Task: estimate the DFT-r2SCAN result for Sr$_6$Sc$_2$Al$_4$O$_{15}$ in C2, #5 (remark: without LO-TO splitting).
Answer: highest zone-center phonon frequency 944 cm⁻¹

Task: estimate the SevenNet-0 (machine-learned potential) result for Rb$_2$ZrF$_4$Cl$_2$ in C2/m, #12 (remark: without LO-TO splitting).
Answer: highest zone-center phonon frequency 535 cm⁻¹

Q: What does AM05 give for rubidium iron molybdate in P$\bar{3}$m1, #164 (remark: without LO-TO splitting)?
A: The highest zone-center phonon frequency is 946 cm⁻¹.

Q: What does PET-OMAD-S (machine-learned potential) give for MoSi2-type Au$_2$Al (under biaxial strain of +3% in the (110) plane) (remark: without LO-TO splitting)?
A: The highest zone-center phonon frequency is 250 cm⁻¹.

Task: estimate the DFT-PBEsol result for SrGaN in P4/nmm, #129 (remark: without LO-TO splitting).
Answer: highest zone-center phonon frequency 680 cm⁻¹

Task: estimate the DFT-PBEsol result for La$_2$AlCd in P4/mmm, #123 (remark: without LO-TO splitting).
Answer: highest zone-center phonon frequency 205 cm⁻¹

Q: What does rVV10 give for C$_{16}$H$_{20}$S$_2$ in P$\bar{1}$, #2 (P = 2 GPa) (remark: without LO-TO splitting)?
A: The highest zone-center phonon frequency is 3142 cm⁻¹.

Q: What does DFT-PBEsol give for CdInSbSe in R3m, #160 (remark: without LO-TO splitting)?
A: The highest zone-center phonon frequency is 186 cm⁻¹.

Q: What does DFT-PBEsol give for lithium metasilicate in Cmc2$_1$, #36 (remark: without LO-TO splitting)?
A: The highest zone-center phonon frequency is 1013 cm⁻¹.

Q: What does DFT-r2SCAN give for Fe$_2$Al$_9$ in P2$_1$/c, #14 (remark: without LO-TO splitting)?
A: The highest zone-center phonon frequency is 451 cm⁻¹.

Q: What does r2SCAN+rVV10 give for barium thioaluminate in Cccm, #66 (remark: without LO-TO splitting)?
A: The highest zone-center phonon frequency is 522 cm⁻¹.

Q: What does r2SCAN+D3(BJ) give for LuAuSTe in R$\bar{3}$m, #166 (remark: without LO-TO splitting)?
A: The highest zone-center phonon frequency is 300 cm⁻¹.